Simulation summary

| crystal | symmetry | case | method | remark | result |
|---|---|---|---|---|---|
| Pt7Ca2SrB2 | R-3m, no. 166 | - | r2SCAN | - | resistivity times mean free path along worst axis 40.0 ×10⁻¹⁶ Ω m² |
| BiLaSb | Cmcm, no. 63 | - | r2SCAN+rVV10 | - | resistivity times mean free path along worst axis 46.6 ×10⁻¹⁶ Ω m² |
| PbAs2O6 | P-31m | C on O's site | HSE06 | further charges may be stable | transition level above valence band (+2/0) 1.85 eV; transition level below conduction band (+2/0) 2.01 eV; transition level above valence band (0/-2) 2.75 eV; transition level below conduction band (0/-2) 1.11 eV |
| NbTiP2 | P-3m1, no. 164 | - | r2SCAN | - | mean Bader charge (Ti) 1.49 e; mean Bader charge (Nb) 1.36 e; mean Bader charge (P) -1.43 e |